ZrAuGa (P-6m2) was studied in PBEsol + SOC, where its electron-phonon coupling parameter λ_ep equals 0.29, its percentage of the electron-phonon coupling constant λ from the three lowest branches equals 31 %, its critical temperature for superconductivity equals 0.00 K, its anisotropic T_c equals 0.00 K, its electronic specific heat coefficient γ including electron-phonon enhancement equals 3.4 mJ/(K² mol of formula units) and its Fermi-level density of states g(E_F) summed over spin equals 0.37 per eV per atom.
Within PBEsol + SOC, TaGa2Al (I-4m2) is found to have an electron-phonon coupling parameter λ_ep of 0.09, a percentage of the electron-phonon coupling constant λ from the three lowest branches of 24 %, a critical temperature for superconductivity of 0.00 K, an anisotropic T_c of 0.00 K, an electronic specific heat coefficient γ including electron-phonon enhancement of 1.4 mJ/(K² mol of formula units) and a Fermi-level density of states g(E_F) summed over spin of 0.14 per eV per atom.